Simulation summary

Compound	Space group	System	Method	Remark	Result	experiment
CHKN4O	P21/c	-	r²SCAN+rVV10	-	calculated minimum direct band gap 3.97 eV	-
RbRhF4	C2/c	-	HSE06	-	calculated minimum direct band gap 3.04 eV; calculated band gap in the presence of spin-orbit coupling 2.97 eV	-
CsBr<sub>2</sub>F	P4/mmm	-	r²SCAN+rVV10	-	calculated minimum direct band gap 2.18 eV	-
Ag2PuBr6	P21/c	-	r²SCAN+rVV10	-	calculated minimum direct band gap 0.20 eV; calculated band gap in the presence of spin-orbit coupling 0.42 eV	-
Hf<sub>2</sub>GdLaO<sub>7</sub>	Imma	-	HSE06	-	calculated minimum direct band gap 5.48 eV; calculated band gap in the presence of spin-orbit coupling 5.32 eV	-
rhombohedral PbNb2O6	R3m	-	HSE06	-	calculated minimum direct band gap 4.04 eV; calculated band gap in the presence of spin-orbit coupling 3.97 eV; calculated direct gap E<sub>g</sub>,dir with spin-orbit coupling included 4.01 eV	-
Np<sub>2</sub>YNa<sub>3</sub>S<sub>6</sub>	C2/m	-	r2SCAN	-	calculated minimum direct band gap 0.93 eV	-
Ga<sub>2</sub>ZnTeS<sub>3</sub>	P1	-	HSE06	-	calculated minimum direct band gap 2.66 eV; calculated band gap in the presence of spin-orbit coupling 2.59 eV; calculated direct gap E<sub>g</sub>,dir with spin-orbit coupling included 2.59 eV	-
C<sub>36</sub>H<sub>34</sub>CoN<sub>2</sub>O<sub>6</sub>	P-1	-	HSE06	-	calculated minimum direct band gap 2.84 eV	-
BiScO3	C2/c	-	HSE06	-	calculated minimum direct band gap 4.05 eV	-
K2In2SnO6	C2/m	-	HSE06	-	calculated minimum direct band gap 3.96 eV; calculated band gap in the presence of spin-orbit coupling 3.85 eV; calculated direct gap E<sub>g</sub>,dir with spin-orbit coupling included 3.96 eV	-
SmPr<sub>2</sub>Cs<sub>3</sub>Te<sub>6</sub>	C2/m	-	HSE06	4f levels left out	calculated minimum direct band gap 2.42 eV; calculated band gap in the presence of spin-orbit coupling 1.60 eV; calculated direct gap E<sub>g</sub>,dir with spin-orbit coupling included 2.30 eV	-
barium holmium niobate (Ba<sub>2</sub>HoNbO<sub>6</sub>)	Fm-3m	-	HSE06	4f levels left out	calculated minimum direct band gap 4.49 eV	-
K2AgSnCl8	P-1	-	HSE06	-	calculated minimum direct band gap 1.67 eV; calculated band gap in the presence of spin-orbit coupling 1.62 eV	-
VCoRb<sub>2</sub>S<sub>4</sub>	Fddd	-	HSE06	-	calculated minimum direct band gap 1.73 eV	-
β-Ga2Se3	Cc	on the r2SCAN structure	HISS	-	calculated minimum direct band gap 2.49 eV	band gap 1.98 eV (β, 300 K, electrical)